| compound | symmetry | case | functional | remark | result |
|---|---|---|---|---|---|
| ordered Hf0.5Ti0.5As0.5P0.5 | P-3m1, trigonal | - | HSE06 | doubtful: it includes the strain energy of another functional's geometry | formation enthalpy -1.29 eV/atom |
| WRhNi2 | I4/mmm | - | HSE06 | - | DOS near EF (about ±0.2 eV) 0.462 states/eV per atom; average band velocity magnitude at EF 4.879 10⁵ m/s |
| Al(111) (Fm-3m) grown on RbLuS2(10-14) (R-3m) | - | - | r2SCAN+rVV10 | - | closest atomic contact across the interface 2.37 Å; interfacial dipole energy 1.30 eV |
| GaCu2BSe4 | I-4, tetragonal | - | r²SCAN | - | NLO coefficient d_powder 44.2 pm/V; maximum second-order NLO coefficient d for co-polarized fundamental and SH waves 60.3 pm/V; Miller's ratio 0.086 pm/V |
| Mo2Pd9Cu | P4/mmm | - | r²SCAN | - | distance between the nearest molybdenum and palladium atoms 2.66 Å; shortest Pd–Pd bond length 2.74 Å; distance between the nearest palladium and copper atoms 2.75 Å |
| rock-salt VN | Fm-3m | dilute Sr solute on V's site | r²SCAN | with a chemical potential of -1.42 eV for the replaced atom | enthalpy of solution from the pure element 2.33 eV |
| GaTl2NaBr4 | P2/m, monoclinic | - | r2SCAN+rVV10 | - | electron DOS effective mass 0.38 m_0; effective conduction band density of states (300 K) 5.8e+18 per cm³; CB1–CB2 separation 0.06 eV; effective hole mass 0.37 m_0; mdh* 0.37 m_0; valence-band effective DOS at 300 K 5.6e+18 per cm³ |
| PdGeS4 | P2/m, monoclinic | 2 GPa | optPBE-vdW | - | lowest zone-centre optic mode frequency (negative when imaginary) 121.0 1/cm |
| Al2Te4O11 | P21/c, monoclinic | - | r²SCAN | - | aluminum electric field gradient (Vzz) -0.64 ×10²¹ V/m²; electric field gradient asymmetry η at the aluminum nucleus 0.19; absolute value of eQV_zz/h at the aluminum nucleus 2.25 MHz; frequency of the uppermost Al NQR line 0.671 MHz |
| AcCl3 | P63/m | interstitial Cu, in the growth that favours it most | r2SCAN+rVV10 with HSE06 band edges | further charges may be stable | formation energy at the VBM for charge state +2 -3.13 eV; formation energy at the VBM for charge state +1 -1.91 eV; formation energy at the VBM for charge state 0 3.63 eV; formation energy at the VBM for charge state -1 9.01 eV; formation energy at the VBM for charge state -2 15.54 eV |
| AgMgSc | I4mm, tetragonal | - | r²SCAN | - | real dielectric function ε1(633 nm) -1.3; imaginary part of the dielectric constant at a wavelength of 633 nm 10 |
| Ir3Co/Al2O3 | - | - | r²SCAN | a learned potential made the glass; this method failed a lab check: effective work function on HfO₂ | EWF 5.02 eV |